First-principles data

[r²SCAN] YScIr₂Ge₄ (Immm, orthorhombic): DOS(EF) (with SOC) = 0.33 per eV per atom
[r²SCAN+rVV10 shifted to the HSE06 gap] ZrGeCl6 (C2/m): long-wavelength refractive index = 2.11, ε_inf = 4.45, refractive index at a wavelength of 589 nm = 2.22, Δn (long-wavelength limit) = 0.242, birefringence at 589 nm = 0.345, Abbe value = 12
[r²SCAN] TaMoPt₂Al₄ (Pmmm, orthorhombic): density of electronic states g(E) within roughly 0.2 eV on either side of the Fermi level = 0.534 states/eV per atom
[r²SCAN+rVV10] BaP (Pbca, orthorhombic): maximum phonon frequency = 434 1/cm, average phonon frequency ⟨ω⟩ = 149 1/cm, Debye temperature from the mean phonon frequency = 287 K, max. phononic bandgap width = 196 1/cm, zero-point energy correction = 27.8 meV atom⁻¹, heat capacity per unit mass at constant volume and 298 K = 0.280 kJ/(kg K)
[r²SCAN+U] titanium(III) oxide (Ti₂O₃) (C2/c, monoclinic): density = 4.40 g/cm^3; vs observed: Ti2O3 (hexagonal, R-3c): density = 4.6 g/cm³ (theoretical density)
[r²SCAN + SOC] Sr₂LaTaN₄ (Pmn2₁, orthorhombic), holes: (S²σ/τ)_max at T = 300 K = 8.3 ×10¹⁰ W/(m K² s), (S²σ/τ)_max at T = 600 K = 16 ×10¹⁰ W/(m K² s), (S²σ/τ)_max at T = 900 K = 22 ×10¹⁰ W/(m K² s)
[r²SCAN+rVV10] AgCrTe2 (R3m) (remark: may be too low, without LO-TO splitting): maximum phonon frequency = 240 1/cm
[r²SCAN+rVV10 with HSE06 band edges] MgCd₄Se₅ (I4̄, tetragonal), Se-on-Cd antisite (Se_Cd): no-phonon line energy for electron trapping by the defect in charge state +1 = 1.33 eV, reorganisation energy λ for electron capture by a centre of charge +1 = 0.59 eV, avg. phonon energy (e⁻ capture at q = +1) = 20 meV, classical barrier for nonradiative electron capture in the +1 charge state = 0.24 eV, PL band maximum ħω_max for radiative capture of a CBM electron in charge state +1 = 0.75 eV, PL FWHM (300 K, electron capture, initial charge +1) = 0.42 eV
[BEEF-vdW] CdHg5Te6 (P3m1), +1.6% uniaxial strain along [0001]: lowest zone-centre optic mode frequency (negative when imaginary) = 13.60 1/cm
[r²SCAN+rVV10] rhombohedral KDyS₂(0001) on top of rhombohedral Al₂O₃(0001): W_sep = 0.716 J/m2, minimum interfacial distance = 2.49 Å, interface dipole Δ = -2.36 eV
[r²SCAN] Ba₂MgGa (Cmcm, orthorhombic): shortest Mg–Ga distance = 2.85 Å, shortest Ba–Ga distance = 3.60 Å
[r²SCAN] Ca₃Cu₂Ge₄ (C2/m, monoclinic): rigidity modulus = 41.3 GPa, Young's modulus = 102 GPa, Poisson's ratio ν = 0.24, density = 4.91 g/cm^3, K = 65.1 GPa, universal anisotropy = 0.43
[r²SCAN] Ca₂Pd₃Sn (R3̄m, rhombohedral): L* value = 84, colour parameter a* = -2, b* (CIELAB color) = 13, CIE 1976 a,b chroma = 13
[r²SCAN] Be2Am2GeO7 (P-421m): Am magnetic moment = 5.44 Bohr magnetons
[r²SCAN] BaNi₃ (P6₃/mmc, hexagonal): 400–700 nm absorption cross section per volume of a sphere in water in the small-particle limit = 20 μm²/μm³, 700–1350 nm absorption cross section per volume of a sphere in water in the small-particle limit = 4.9 μm²/μm³
[r²SCAN] LaCrSe₃ (Pnma, orthorhombic): conduction-band effective mass = 0.66 m_e
[HSE] Zr₃₃.₃₃O₆₆.₆₇ glass, Br atom occupying an O site (Br_O), averaged over sites (remark: this method missed its lab check; a learned potential made the glass): vertical defect level above Ev, charge state 0 to +1 = 3.63 eV, vertical transition level (0 → +1), depth below the conduction band minimum = 1.56 eV
[r²SCAN+U] CrSnGeO6 (P42nm) (remark: without LO-TO splitting): ω_max(Γ) = 810 1/cm
[r²SCAN] Y₈C₃NSe₃ (R3̄m, rhombohedral): elastic tensor component C11 = 194 GPa, elastic tensor component C12 = 55.8 GPa, elastic tensor component C13 = 54.1 GPa, elastic tensor component C33 = 174 GPa, elastic tensor component C44 = 72.7 GPa, elastic tensor component C14 = -15.3 GPa
[r²SCAN] Ag3Mg2PtO6 (C2/m), at 300 K (remark: metallic, and in good metals electrons carry most of the heat; the lattice part leaves out scattering by electrons, so may be too high): lattice thermal conductivity κL of an individual 100 nm crystallite along the a axis = 7.3 W/(m·K), lattice contribution to the thermal conductivity along b within one grain of size 100 nm = 6.4 W/(m·K), κL along c in a single 100 nm grain = 11 W/(m·K)
[r²SCAN with HSE06 band edges] Ga₄AsP₃ (P4̄3m, cubic), Ga-site vacancy (V_Ga) (remark: further charges may be stable): (3+/+) charge transition level above the VBM = 0.26 eV, (3+/+) charge transition level below the CBM = 1.68 eV, (+/2-) charge transition level above the VBM = 0.77 eV, (+/2-) charge transition level below the CBM = 1.17 eV, (2-/3-) charge transition level above the VBM = 1.07 eV, (2-/3-) charge transition level below the CBM = 0.87 eV
[r²SCAN] Zr2PdGa (P4/mmm), (110) surface, 6.4 Å film: specific surface energy = 1.6 J/m2
[PET-OMAD-S (machine-learned potential)] Mo₂GeSi₃ (P4/nmm, tetragonal): lowest zone-centre optic mode frequency (negative when imaginary) = 157.5 1/cm
[r²SCAN] Ir₂In₂B (Immm, orthorhombic), under 4.5 GPa pressure: lowest zone-centre optic mode frequency (negative when imaginary) = 80.30 1/cm